Simulation summary

When low-temperature phase MnBi is calculated with PBEsol, the minority-spin electron-phonon coupling constant λ is 0.19 and the minority-spin transport electron-phonon coupling constant is 0.22.

When Li3Cd2In3 in Immm, no. 71 is calculated with anisotropic Eliashberg theory in r²SCAN, the anisotropic Eliashberg Tc (r2SCAN, with any spin-orbit correction) is 0.7 K.

When Pt2BiTe in P-6m2, no. 187 is calculated with r2SCAN, the per-atom electron population of the occupied Te(5s) states is 1.9, the EF-referenced center of mass of the occupied Te 5s partial DOS is -12.05 eV, the per-atom electron population of the occupied Te(5p) states is 4.1 and the EF-referenced center of mass of the occupied Te 5p partial DOS is -4.21 eV.

We ran HSE06 on Cr5(PO4)4 in P-1, no. 2 and found that its largest site-resolved magnetic moment is 3.12 Bohr magnetons, its magnetization is 0.00 T and its lowest energy among non-FM spin configurations, referenced to FM is -14 meV per magnetic atom.

We ran r2SCAN on CoAl2 in Fm-3m and found that its net magnetic moment μ is 0.00 μB/atom.

We ran r2SCAN on Cs2NaErF6 in Fm-3m and found that its 1D u_rms(Cs) at 298 K is 0.124 Å, its 1D u_rms(Na) at 298 K is 0.116 Å, its 1D u_rms(Er) at 298 K is 0.094 Å and its 1D u_rms(F) at 298 K is 0.138 Å.

When ScFe4Ga4Al4 in I4/mmm, no. 139 is calculated with PBEsol, the plasma frequency of the majority-spin carriers is 2.7 eV, the majority-spin density of states at the Fermi level is 0.17 per eV per atom, the EPC constant λ (majority spin) is 0.27, the majority-spin transport electron-phonon coupling constant is 0.26, the minority-spin plasma energy is 2.5 eV and the density of states at the Fermi energy in the minority spin channel is 0.35 per eV per atom.

We ran MACE-MPA-0 (machine-learned potential) on neutral Sn_Pd (next to 3 Sn and 6 Y) in YPdSn in P31m, no. 157 (27-atom host supercell, chemical potentials taken from the elemental phases) and found that its energy of formation is 1.52 eV.

When Mg14AgGa in Amm2, no. 38 is calculated with r2SCAN, the principal EFG component Vzz at the Ag site is -1.09 ×10²¹ V/m², the ηQ(Ag) is 0.81, the principal EFG component Vzz at the Ga site is 3.20 ×10²¹ V/m², the ηQ(Ga) is 0.51, the Ga quadrupolar coupling constant CQ (absolute value) is 13.2 MHz and the highest Ga NQR frequency is 6.91 MHz.

We ran r²SCAN shifted to the HSE06 gap on K2PbUO6 in Fm-3m and found that its long-wavelength refractive index is 2.16, its clamped-ion dielectric permittivity ε(∞) is 4.66, its index of refraction n for 589 nm light is 2.27, its Vd is 12, its direct optical absorption onset E_onset at 1 μm⁻¹ is 3.19 eV and its calculated blueshift of the absorption onset from the bandgap is 0.07 eV.

When wurtzite-derived Mg2SbN3 in Cmc21 is calculated with r2SCAN, the density is 4.35 g cm⁻³, the decomposition energy (negative if stable) is -14 meV/atom and the crystal binding energy relative to isolated atoms is 3.92 eV per atom.

When LiH2I in P21/m, no. 11 (-0.75% isotropic strain within the (001) plane) is calculated with revPBE0, the calculated direct gap Eg,dir is 6.680 eV.

When Rb3AgSe2 in R-3c, no. 167 is calculated with r²SCAN+rVV10, the avg. Bader charge (Rb) is 0.78 e, the avg. Bader charge (Ag) is -0.01 e and the avg. Bader charge (Se) is -1.17 e.

We ran r2SCAN on Y2FeZnC in P4/mmm, no. 123 and found that its bare intraband plasma frequency ħω_p is 2.70 eV, its smallest principal Drude plasma energy ħω_p is 2.21 eV, its lowest volume plasmon energy Ep is 14.42 eV, its percentage of solar radiation absorbed by an opaque slab is 49 %, its light transmittance τv of a 10 nm layer is 23 % and its hyperbolic window width is 0.00 eV.

We ran r2SCAN on ThSc3Ru4 in R-3m, no. 166 and found that its 400–700 nm absorption cross section per volume of a sphere in water in the small-particle limit is 12 μm²/μm³ and its 700–1350 nm absorption cross section per volume of a sphere in water in the small-particle limit is 4.3 μm²/μm³.

We ran r²SCAN+rVV10 on Ir(001) on Ta2O5(100) (B-type pentoxide structure) and found that its film–substrate separation is 1.66 Å.

When stannite Cu2HgSnTe4 (uniaxial strain ε = +1.2% along [001]) is calculated with r2SCAN, the average Poisson strain is -0.473 %.

When C32H22CuN8O4S4 in P1, no. 1 is calculated with r²SCAN+rVV10, the magnetization is 0.015 T.

When Fe3Sn2Ge in P6/mmm, no. 191 is calculated with r2SCAN, the ħω_p is 4.44 eV, the Fermi velocity vF (rms) is 5.45 ×10⁵ m/s, the resistivity–mean free path product (ρλ) is 14.8 ×10⁻¹⁶ Ω m², the ωp,min is 4.06 eV, the largest intraband plasma frequency is 5.11 eV and the ρλ product along the best axis is 11.0 ×10⁻¹⁶ Ω m².

When CaPd4Zn2 in Fmmm, no. 69 is calculated with r2SCAN, the Ca 3d projected DOS at the Fermi level (states/eV per Ca atom) is 0.19, the Pd 4d projected DOS at the Fermi level (states/eV per Pd atom) is 0.19 and the Zn 3d projected DOS at the Fermi level (states/eV per Zn atom) is 0.007.

We ran r²SCAN+U on Mn3(PO4)2 in P21/c and found that its ratio of bulk modulus to shear modulus is 2.47, its compressional wave velocity is 6.07 km s⁻¹, its shear wave velocity is 3.12 km s⁻¹, its mean acoustic wave velocity is 3.49 km s⁻¹, its Debye temperature is 453 K and its minimum lattice thermal conductivity is 1.3 W/(m·K).

When Ag2CuBrCl3 in R-3m, no. 166 is calculated with HSE06, the magnitude of the largest Cu magnetic moment within atomic spheres is 0.61 Bohr magnetons and the magnitude of the largest Br magnetic moment within atomic spheres is 0.12 Bohr magnetons.

When AgAu2Zn3 in Cmmm, no. 65 is calculated with r2SCAN, the wavelength of the reflectance dip is 440 nm and the reflectivity at the dip wavelength is 61 %.

We ran r²SCAN+U on Co2FePaO6 in R3 and found that its valence-band hole effective mass within the ab plane is 8.3 mₑ and its hole effective mass along the c axis is 7.7 mₑ.